First-principles data

With PBEsol, we obtain for hexagonal close-packed K (remark: doubtful) a volume of the conventional unit cell of 142.1 Å³, a number of atoms in the cell of 2 and a volume per atom of 71.06 Å³.
Calculations on WTl3I2Br6 (space group P-1, no. 2) with r2SCAN+U+rVV10 yield a volume of the conventional unit cell of 424.8 Å³, a number of atoms in the cell of 12 and a volume per atom of 35.40 Å³.
Calculations on In2Ba3O5Se (space group P4/mmm, no. 123) with r²SCAN yield a volume of the conventional unit cell (11 atoms) of 209.1 Å³.
Calculations on N2OC2F33P5 (space group Cm, no. 8) with r2SCAN+rVV10 yield a volume of the conventional unit cell of 1158 Å³ and a number of atoms in the cell of 86.
Calculations on BaAu2GaGe (space group I-4m2) with r²SCAN yield a volume of the conventional unit cell of 231.7 Å³ and a number of atoms in the cell of 10.
With HSE06+D3, we obtain for CO2 (space group Pnma, no. 62) (remark: doubtful: two programs disagree under rVV10) a volume of the conventional unit cell of 183.8 Å³ and a number of formula units Z of 4.
Calculations on MgLa5 (space group C2/m, no. 12) with r²SCAN yield a volume of the conventional unit cell of 412.9 Å³ and a number of atoms in the cell of 12.
With r2SCAN+rVV10, we obtain for Ce3PbK3S8 (space group R-3m, no. 166) a volume of the conventional unit cell (hexagonal axes, 45 atoms) of 1287 Å³.